First-principles data

r2SCAN gives ordered ZnS0.2Te0.8 [No. 82] a static dielectric constant of 10.4.

PET-OMat-S (machine-learned potential) predicts that Sr4AsSbBr2 [No. 10] has a shear modulus (Hill average) of 13.67 GPa, a Young's modulus (Hill average) of 34.48 GPa, a Poisson's ratio (Hill average) of 0.261, a longitudinal speed of sound in a polycrystal of 3.219 km/s, a transverse speed of sound in a polycrystal of 1.831 km/s and an elastic Debye temperature of 183.6 K.